| Crystal | Space group | Theory | Result |
|---|---|---|---|
| tetragonal In₃NaP₂Se₂ | P-4m2, no. 115 | GGA-PBEsol | unit-cell volume 222.4 Å³; number of atoms in the cell 8 |
| tetragonal Ni₂PdSc₃ | P4/mmm, no. 123 | GGA-PBEsol | unit-cell volume 95.73 Å³; number of formula units Z 1; volume per atom 15.95 Å³ |
| tetragonal magnesium hafnate | P4mm, no. 99 | rev-vdW-DF2 | unit-cell volume (Z = 1) 68.29 Å³ |
| trigonal Zn₂BaSi₂ | P-3m1, no. 164 | DFT-LDA | unit-cell volume 110.2 Å³; number of formula units Z 1; volume per atom 22.05 Å³ |
| B2 NiAl | Pm-3m | r2SCAN meta-GGA | unit-cell volume (2 atoms) 23.46 Å³ |
| IrRh3 | Pm-3m | r2SCAN meta-GGA | unit-cell volume 55.31 Å³; number of atoms in the cell 4; volume per atom 13.83 Å³ |
| rhombohedral NaCsS | R-3m, no. 166 | PET-OMAD-S (machine-learned potential) | unit-cell volume (hexagonal axes, Z = 6) 599.7 Å³; volume per atom 33.32 Å³ |
| trigonal Sn₂FeSrBa₂O₉ | P3m1, no. 156 | HISS | unit-cell volume 195.2 Å³; number of atoms in the cell 15 |
| monoclinic InAlSi₂S₆ | Cm, no. 8 | DFT-LDA | unit-cell volume 400.0 Å³; number of formula units Z 2; volume per atom 20.00 Å³ |
| rhombohedral NiRuSi₄ | R-3m, no. 166 | vdW-DF-cx | unit-cell volume (hexagonal axes, 18 atoms) 256.0 Å³ |
| tetragonal samarium vanadate | I4₁/amd, no. 141 | r2SCAN meta-GGA | unit-cell volume (24 atoms) 336.7 Å³ |
| Hg2SSe | P3m1 | PET-MAD-S 1.6 (machine-learned potential) | unit-cell volume 223.6 Å³; number of formula units Z 2; volume per atom 27.95 Å³ |